{"formula": "intermetallic Hf3Co2Zn", "sg": "#123", "xc": "r2SCAN", "unit cell volume (Z = 1) [Å³]": 99.18, "volume per atom [Å³]": 16.53}
{"formula": "ScAuC2", "sg": "Amm2", "xc": "PBEsol", "unit cell volume [Å³]": 105.3, "number of formula units Z": 2, "volume per atom [Å³]": 13.16}
{"formula": "rubidium niobate", "sg": "#99", "xc": "PBE", "unit cell volume (5 atoms) [Å³]": 84.90}
{"formula": "Hf2TiO6", "sg": "P321", "xc": "r2SCAN", "unit cell volume (Z = 3) [Å³]": 313.5}
{"formula": "Cl3RhTe6", "sg": "#167", "xc": "r²SCAN+rVV10", "unit cell volume (hexagonal axes) [Å³]": 1910, "number of atoms in the cell": 60, "volume per atom [Å³]": 31.83}
{"formula": "magnesium lead arsenide (MgPb2As2)", "sg": "#12", "xc": "HSE12s", "unit cell volume (Z = 2) [Å³]": 268.2, "volume per atom [Å³]": 26.82}
{"formula": "lead(II) phosphate", "sg": "#15", "xc": "r²SCANh", "unit cell volume [Å³]": 792.5, "number of formula units Z": 4}
{"formula": "ZnVO3", "sg": "Cmcm", "xc": "PBEsol", "unit cell volume (20 atoms) [Å³]": 276.4}
{"formula": "MnCo2Al", "sg": "Fm-3m", "xc": "PBEsol", "unit cell volume (16 atoms) [Å³]": 177.9, "volume per atom [Å³]": 11.12}
{"formula": "intermetallic CuAuSn6", "sg": "#148", "xc": "SG4", "unit cell volume (hexagonal axes, 24 atoms) [Å³]": 567.0}
{"formula": "B1 lithium fluoride", "xc": "PBEsol", "unit cell volume (8 atoms) [Å³]": 65.36}
{"formula": "SmIn2O4Cl", "sg": "P4/mmm", "xc": "SevenNet-l3i5 (machine-learned potential)", "unit cell volume [Å³]": 134.5, "number of atoms in the cell": 8, "volume per atom [Å³]": 16.81}
{"formula": "ScGaHfO5", "sg": "Cc", "xc": "r2SCAN", "unit cell volume [Å³]": 361.3, "number of formula units Z": 4}
{"formula": "Ti2B", "sg": "R3m", "xc": "HSE06", "unit cell volume (hexagonal axes, Z = 6) [Å³]": 236.4}
{"formula": "MgRh2Ga", "sg": "Fm-3m", "xc": "r²SCAN+SOC", "unit cell volume [Å³]": 222.0, "number of formula units Z": 4}
{"formula": "tungsten germanide (W3Ge)", "sg": "#223", "xc": "r2SCAN", "unit cell volume [Å³]": 122.2, "number of formula units Z": 2, "volume per atom [Å³]": 15.28}
{"formula": "intermetallic LuNi2In", "sg": "#225", "xc": "r2SCAN", "unit cell volume [Å³]": 257.1, "number of formula units Z": 4}
{"formula": "indium gallium aluminum phosphide (In2Ga3AlP6)", "sg": "#156", "xc": "PBEsol", "unit cell volume (Z = 1) [Å³]": 262.6}
{"formula": "intermetallic MgIrAgIn", "sg": "#111", "xc": "MACE-MPA-0 (machine-learned potential)", "unit cell volume [Å³]": 278.7, "number of formula units Z": 4}
{"formula": "ordered Mg1.75Zn0.25Sn", "sg": "#215", "xc": "r2SCAN", "unit cell volume (12 atoms) [Å³]": 302.4, "volume per atom [Å³]": 25.20}
{"formula": "calcium thallium arsenide (CaTl2As2)", "sg": "#194", "xc": "LDA", "unit cell volume (Z = 2) [Å³]": 268.1}
{"formula": "intermetallic MoCoRhCu", "sg": "#119", "xc": "r²SCAN+rVV10", "unit cell volume (Z = 2) [Å³]": 100.4, "volume per atom [Å³]": 12.55}
{"formula": "hafnium niobium vanadium nitride (HfNbVN3)", "sg": "#149", "xc": "optB86b-vdW", "unit cell volume (12 atoms) [Å³]": 128.0}
{"formula": "Li5PS", "sg": "P4/mmm", "xc": "rev-vdW-DF2", "unit cell volume [Å³]": 98.90, "number of formula units Z": 1, "volume per atom [Å³]": 14.13}